Simulation summary

At the r2SCAN+rVV10 shifted to the HSE06 gap level, C13H18N2O7 [P1] shows a long-wavelength refractive index of 1.63, an ε_inf of 2.67, a refractive index at 589 nm of 1.66, a static electronic birefringence of 0.246, a Δn(589 nm) of 0.274 and an Abbe value of 37. According to r2SCAN + spin-orbit coupling, holes in BaPt [P63/mmc] (remark: The undoped crystal's own electrons and holes change the coefficient by 10 μV/K or more up to 10²¹ per cm³ at 300 K, up to 10²¹ at 600 K and up to 10²¹ at 900 K, and the second set's often at heavier doping and lower temperature too. Those values, of which some even have their sign reversed, hang on the overlap, and on giving electrons and holes the same relaxation time. HSE06 gives these bands no gap) has a Seebeck coefficient at 900 K and a carrier concentration of 1e+18 cm⁻³ of -15 uV/K, a Seebeck coefficient at 900 K and a carrier concentration of 1e+19 cm⁻³ of -14 uV/K, a Seebeck coefficient at 900 K and a carrier concentration of 1e+20 cm⁻³ of -11 uV/K and a Seebeck coefficient at 900 K and a carrier concentration of 1e+21 cm⁻³ of 28 uV/K. According to r2SCAN, FLi2O2Sc [Pmmn] has an E_f of -3.2 eV/atom. At the r2SCAN level, AsPd5Pt [P4/mmm] shows a distance between the nearest palladium and arsenic atoms of 2.48 angstrom and a distance between the nearest palladium and platinum atoms of 2.79 angstrom.